DFT results

* Ba3SrCa2W2O12 (P1), at 300 K: r2SCAN phonon frequency below which 50% of the heat is carried 59 cm-1, phonon frequency below which 90% of the heat is carried 359 cm-1
* Nb2MnCu9 (P4/mmm): r2SCAN (remark: not the ground state) density of electronic states g(E) within roughly 0.4 eV on either side of the Fermi level 0.926 states/eV per atom, spin polarization ratio near the Fermi energy -16.67 %, largest single-site spin moment (m_max) 4.061 μ_B
* K3PmTb2Se6 (C2/m): r2SCAN+rVV10 CBM effective mass 0.52 m0
* OsOF3 (Cmcm), two-dimensional structure, 2-layer: rev-vdW-DF2 cleaving energy 0.44 J/m^2
* Sc2RhZn (P4/mmm): r2SCAN-L heat of formation -0.69 eV atom⁻¹
* Ta3Ru (Pm-3n): AM05 mean atomic volume 16.6 Å3/atom
* Sr3RuO6 (R-3), at a temperature of 600 K: r2SCAN κph ∥ a 2.8 W/mK, b-axis lattice thermal conductivity 2.8 W/mK, κph ∥ c 2.1 W/mK
* Ta2Ru3Ga (Cmmm): r2SCAN Drude plasma energy ħΩ_p 3.58 eV, rms electron group velocity at EF 3.65 ×10⁵ m/s, resistivity–mean free path product (ρλ) 15.4 ×10⁻¹⁶ Ω m², smallest intraband plasma frequency 1.61 eV, largest principal plasma frequency 4.91 eV, ρ × λ (best axis) 8.19 ×10⁻¹⁶ Ω m²
* Ba2MgC6O6N6 (R-3), antisite Mg on the Ba sublattice (MgBa), at the chemical potentials of the host's decomposition phases: r2SCAN with HSE06 band edges formation energy ΔEf with the Fermi level at the center of the bandgap 2.46 eV
* ZrO2 (Pca21), interstitial Fe: r2SCAN with HSE06 band edges (remark: further charges may be stable) (+/0) defect level above the top of the valence band 4.05 eV, (+/0) defect level below the bottom of the conduction band 1.44 eV, (0/-) defect level above the top of the valence band 4.19 eV, (0/-) defect level below the bottom of the conduction band 1.31 eV
* P63/mmc Nb2AlC(0001) on P63mc GaN(10-10): r2SCAN+rVV10 with HSE06 band edges (remark: this method failed a lab check: a barrier's change between two metals on one substrate) φBn 1.08 eV, φBp 2.12 eV
* Ca2FePdO6 (P21/c): r2SCAN+U D(EF) 0.52 per eV per atom
* Sc5SbS4 (Immm): r2SCAN per-atom electron population of the occupied Sc(3d) states 1.9, occupied Sc 3d band centre relative to EF -3.40 eV, per-atom electron population of the occupied Sb(5s) states 1.5, occupied Sb 5s band centre relative to EF -10.40 eV, per-atom electron population of the occupied Sb(5p) states 4.0, occupied Sb 5p band centre relative to EF -3.28 eV
* C2/m Ga2O3(100) on F-43m ZnSe(110): r2SCAN+rVV10 with HSE06 band edges VBO (Ga2O3 − ZnSe) -2.06 eV, CBO (Ga2O3 − ZnSe) -0.23 eV
* Co13Ni3 (Amm2): r2SCAN ρ × λ (worst axis) 10.4 ×10⁻¹⁶ Ω m², charge-current spin polarization Pj 75 %
* CaAg11Al (C2/m): r2SCAN electric field gradient Vzz at Ca -0.50 ×10²¹ V/m², Ca-site field-gradient asymmetry parameter 0.14, unsigned quadrupole coupling constant (QCC) of Ca 0.493 MHz, highest Ca NQR frequency 0.105 MHz, electric field gradient Vzz at Al -1.85 ×10²¹ V/m², Al-site field-gradient asymmetry parameter 0.23